Simulation summary

At the GGA-PBEsol level, monoclinic ZrTaMoWSi8 in P2, No. 3 shows a cell volume V of 171.4 Å³ and a number of formula units Z of 1.
According to GGA-PBE, GaAlAs2 in Cm has a cell volume V of 380.6 Å³, a number of formula units Z of 4 and a volume per atom of 23.79 Å³.
At the r²SCAN level, CaRuO4 in Cmcm shows a cell volume V (24 atoms) of 307.2 Å³ and a volume per atom of 12.80 Å³.
According to LDA, tetragonal KLiS in P4/nmm, No. 129 has a cell volume V of 119.4 Å³ and a number of atoms in the cell of 6.
According to vdW-DF3-opt1, hexagonal La2Ag6AlGa3 in P-6m2, No. 187 has a cell volume V of 239.8 Å³, a number of atoms in the cell of 12 and a volume per atom of 19.99 Å³.
At the GGA-PBEsol level, orthorhombic zinc metasilicate in Pnma, No. 62 shows a cell volume V (Z = 4) of 166.4 Å³ and a volume per atom of 8.319 Å³.
At the HSE06+D3 level, orthorhombic CsH2I in Pmmn, No. 59 shows a cell volume V (Z = 2) of 255.0 Å³ and a volume per atom of 31.87 Å³.
According to r²SCAN, hexagonal BaLaGe6 in P-6m2, No. 187 has a cell volume V (8 atoms) of 189.9 Å³.